{"formula": "rubidium thiocyanate", "sg": "Pnma", "xc": "r2SCAN+rVV10", "energy above hull [meV/atom]": 62, "cohesive energy [eV/atom]": 4.60, "density [g/cm³]": 2.14}
{"formula": "Ba2Ca3Si2N6", "sg": "P-1", "case": "(001) surface", "xc": "DFT-r2SCAN", "surface ionization energy [eV]": 2.00}
{"formula": "NpAgLi2O6", "sg": "C2/m", "xc": "DFT-HSE06", "computed band gap [eV]": 1.70}
{"formula": "As49Ge21Te20S10 glass", "xc": "r2SCAN+rVV10", "remark": "a learned potential made the glass", "harmonic heat capacity (500 K) [J/(g K)]": 0.303, "harmonic heat capacity (600 K) [J/(g K)]": 0.305}
{"formula": "AlScCO(01-12)", "sg": "R-3m", "xc": "DFT-r2SCAN", "surface energy [J/m2]": 1.60}
{"formula": "Cr5MoV6", "sg": "Cmmm", "xc": "DFT-r2SCAN", "density [g/cm³]": 7.03}
{"formula": "MnScGe2", "sg": "Pbam", "xc": "DFT-r2SCAN", "log moment slope with log volume": 1.27, "hydrostatic bulk modulus [GPa]": 80.7}
{"formula": "Fe5B2(001)", "sg": "Cmmm", "case": "outermost layer 3 Fe, subsurface Fe2B2", "xc": "DFT-r2SCAN", "work function [eV]": 4.03}
{"formula": "SnPbS3", "sg": "C2/m", "xc": "AM05", "volume [Å³/atom]": 25.2}
{"formula": "IrAgCuBr6", "sg": "R3", "case": "-1.2% biaxial strain in the (0001) plane", "xc": "r2SCAN+D3(BJ)", "computed band gap [eV]": 0.00}
{"formula": "ordered Pd4Te0.5S0.5", "sg": "P-4", "case": "-0.8% biaxial strain in the (001) plane", "xc": "CHGNet 0.3.0 (machine-learned potential)", "volume [Å³/atom]": 16.3}
{"formula": "SnPbSr2Se4", "sg": "P2/m", "xc": "r2SCAN+rVV10", "mean Bader basin volume (Sr) [Å³]": 19.4, "mean Bader basin volume (Pb) [Å³]": 25.7, "mean Bader basin volume (Sn) [Å³]": 24.7, "mean Bader basin volume (Se) [Å³]": 36.6}
{"formula": "Al2ZnPt2PdZr3", "sg": "Amm2", "xc": "DFT-r2SCAN", "electrons per atom (filled shells, Zn 3d)": 9.9, "band centre from the Fermi level (filled shells, Zn 3d) [eV]": -7.28, "electrons per atom (filled shells, Al 3p)": 2.4, "band centre from the Fermi level (filled shells, Al 3p) [eV]": -3.03}
{"formula": "ZrCoAs", "sg": "F-43m", "case": "-1.2% biaxial strain in the (001) plane", "xc": "PBEsol+DMFT", "computed band gap [eV]": 1.05}
{"formula": "Cu2CdSiSe4(010) on AgCuS(100)", "xc": "r2SCAN+rVV10", "work of separation [J/m²]": 0.47, "shortest distance across [Å]": 2.31, "interface dipole [eV]": -0.26}
{"formula": "Bi5InLa8", "sg": "I-4", "xc": "r2SCAN+rVV10", "elastic constant (C11) [GPa]": 96.1, "elastic constant (C12) [GPa]": 30.6, "elastic constant (C13) [GPa]": 28.3, "elastic constant (C33) [GPa]": 96.5, "elastic constant (C44) [GPa]": 21.1, "elastic constant (C66) [GPa]": 21.7}